Crystal & Symmetry & System & Method & Result \\
\hline
V3TiSSe7 & Pm, No. 6 & at the lattice parameters of TiMo3SSe7 & OFR2 & D(E) averaged from about 0.4 eV below to about 0.4 eV above E_F 0.346 states/eV per atom; spin polarisation near the Fermi level 42.53 %; highest spin magnetic moment among all atomic sites 1.013 μB \\
Al3PdFe2 & P-3m1, No. 164 & - & HISS & D(E) averaged from about 0.4 eV below to about 0.4 eV above E_F 0.182 states/eV per atom \\